Simulation summary

Ag$_{4}$SiGeSe$_{6}$ (Cm, monoclinic) | DFT (r2SCAN) | mean distance from the Se site to its first shell of neighbours: 2.470 Å